Computed values

Formula, Symmetry, Method, Volume [Å³ per atom]
tetragonal Ag2ZnPbSe4, I-4, GGA-PBEsol, 26.4